## Ca2Ni4IrSb3 (P-4m2)
r²SCAN results
Ca 3d PDOS at EF (states/eV/Ca atom): 0.29
Ni 3d PDOS at EF (states/eV/Ni atom): 0.90
Ir 5d PDOS at EF (states/eV/Ir atom): 1.50
Sb 5s PDOS at EF (states/eV/Sb atom): 0.044
Sb 5p PDOS at EF (states/eV/Sb atom): 0.42

## Zr5Al11 (P4mm)
r²SCAN results
Zr 4d PDOS at EF (states/eV/Zr atom): 0.63
Al 3p PDOS at EF (states/eV/Al atom): 0.12